Simulation summary

Crystal; Symmetry; Method; Result
LiSr2ReO6; I4/m; LDA; volume of the conventional unit cell (Z = 2) 230.1 Å³
Sb; Fm-3m; SevenNet-0 (machine-learned potential); volume of the conventional unit cell (4 atoms) 110.2 Å³
CsSnGaF6; P1; CAM-B3LYP; "volume of the conventional unit cell 170.8 Å³; number of formula units Z 1"
Na2Cu(NO3)4; P21/c; r2SCAN; "volume of the conventional unit cell 481.5 Å³; number of atoms in the cell 38"